Calculated properties

r2SCAN gives the Ru 3d core level of Gd3RuO7 (Cmc21) (reference: ruthenium, in space group 194) a core-level binding energy shift due to initial-state effects of 1.33 eV.